La2YPt9 (No. 166) was studied in r2SCAN, where its energy above hull equals 65 meV/atom, its cohesive energy equals 6.23 eV/atom, its states at Fermi level equals 0.84 per eV per atom, its unenhanced Sommerfeld coefficient equals 23.6 mJ/(mol K²), its density equals 15.43 g/cm³ and its formation energy with spin-orbit coupling equals -0.944 eV/atom.